Calculated properties

PdAl2 in Fm-3m / r2SCAN / unit cell volume: 205.5 Å³ / number of formula units Z: 4
Rb2ZrI6 in Fm-3m / PET-OMat-S (machine-learned potential) / unit cell volume: 1669 Å³ / number of atoms in the cell: 36
Au2AlF5 in Immm / PBEsol / conventional cell volume (16 atoms): 209.7 Å³ / volume per atom: 13.10 Å³
Na2Cr2O7 in P-1 / r2SCAN / unit cell volume (22 atoms): 305.1 Å³
ScAgZn4 in P63mc / HSE06 / unit cell volume: 196.5 Å³ / number of formula units Z: 2
VAlB in Cmcm / PBE / unit cell volume: 132.1 Å³ / number of atoms in the cell: 12
GeSi15 in P3m1 / CHGNet 0.3.0 (machine-learned potential) / unit cell volume: 328.8 Å³ / number of atoms in the cell: 16
In2SiO5 in Pnma / PBE+D4 / cell volume V: 438.9 Å³ / number of formula units Z: 4
Zr2Ni2In in P4/mbm / r2SCAN / unit cell volume (10 atoms): 171.2 Å³
LiKBr2 in P4/mmm / PBE / volume of the unit cell: 329.4 Å³ / number of formula units Z: 3
SrLuAuSTe2 in Cmcm / PBEsol / conventional cell volume: 620.4 Å³ / number of atoms in the cell: 24 / volume per atom: 25.85 Å³
RbAlP2S7 in C2 / r²SCAN+rVV10 / cell volume: 523.2 Å³ / number of formula units Z: 2
NiPTe3 in C2/m / r²SCAN+rVV10 / conventional cell volume (20 atoms): 530.2 Å³
Zn4TeSSe2 in Pm / PBEsol / volume of the unit cell: 183.2 Å³ / number of atoms in the cell: 8
chalcopyrite CuGaSe2 in I-42d / HSE06+D3 / volume of the unit cell: 338.9 Å³ / number of atoms in the cell: 16
BAl3As4 in Pm / PBE / unit-cell volume: 168.2 Å³ / number of atoms in the cell: 8
Sr3Au4Ge4 in Immm / r2SCAN / cell volume (Z = 2): 517.9 Å³
In2AlSe4 in I-4 / PBEsol / conventional cell volume: 397.2 Å³ / number of formula units Z: 2
BaBe(BF4)F3 in R3m / r2SCAN / cell volume (hexagonal axes): 413.4 Å³ / number of atoms in the cell: 30
D022 NbPd3 in I4/mmm / vdW-DF3-opt1 / unit-cell volume: 121.3 Å³ / number of formula units Z: 2
Ca7H12I2 in P-6 / r2SCAN / conventional cell volume: 307.2 Å³ / number of formula units Z: 1
Hf2Pt3 in I4/mmm / HSE06 / unit cell volume (10 atoms): 176.1 Å³
Ti4V5Mo3B8C4 in Amm2 / r2SCAN / cell volume: 474.7 Å³ / number of atoms in the cell: 48 / volume per atom: 9.890 Å³
ErSi2 in P6/mmm / PBEsol / unit cell volume: 53.36 Å³ / number of formula units Z: 1 / volume per atom: 17.79 Å³
CoCuPd8 in Cmmm / r²SCAN+rVV10 / volume of the conventional unit cell (20 atoms): 282.1 Å³
Li3PSeS3 in Cm / PET-OMat-S+D3(BJ) (machine-learned potential) / cell volume: 309.0 Å³ / number of atoms in the cell: 16
Cs3AgTe2 in Cmcm / PBE / unit cell volume: 1133 Å³ / number of atoms in the cell: 24
In2Se in P-3m1 / HSE06 / unit cell volume (3 atoms): 84.18 Å³
ScNi4In in Cmmm / HSE12s / unit-cell volume (12 atoms): 170.9 Å³
CsFeO2 in C2/c / r²SCAN+U / conventional cell volume: 338.9 Å³ / number of atoms in the cell: 16
Sn2GeSiO8 in C2/m / SevenNet-0+D3(BJ) (machine-learned potential) / volume of the conventional unit cell: 252.5 Å³ / number of atoms in the cell: 24
Gd(SO3)F in P21/m / r2SCAN / volume of the unit cell (Z = 2): 201.1 Å³